Calculated properties

monoclinic Sn6As2TeS3 (space group C2/m); r²SCAN+rVV10; states at the Fermi level per eV per atom of its element (Sn 5s) 0.18; states at the Fermi level per eV per atom of its element (Sn 5p) 0.18; states at the Fermi level per eV per atom of its element (As 4s) 0.028; states at the Fermi level per eV per atom of its element (As 4p) 0.42; states at the Fermi level per eV per atom of its element (Te 5s) 0.020; states at the Fermi level per eV per atom of its element (Te 5p) 0.27
La11Fe4Ge6 (space group C2/m); r²SCAN; states at the Fermi level per eV per atom of its element (La 5d) 0.44; states at the Fermi level per eV per atom of its element (La 4f) 0.048; states at the Fermi level per eV per atom of its element (Fe 3d) 0.46; states at the Fermi level per eV per atom of its element (Ge 4s) 0.006; states at the Fermi level per eV per atom of its element (Ge 4p) 0.15
orthorhombic Mg2Cu2Zn (space group Immm); r²SCAN; states at the Fermi level per eV per atom of its element (Cu 3d) 0.070; states at the Fermi level per eV per atom of its element (Zn 3d) 0.007
orthorhombic BaAu2Zn5 (space group Immm); r²SCAN; states at the Fermi level per eV per atom of its element (Ba 5d) 0.86; states at the Fermi level per eV per atom of its element (Au 5d) 0.058; states at the Fermi level per eV per atom of its element (Zn 3d) 0.005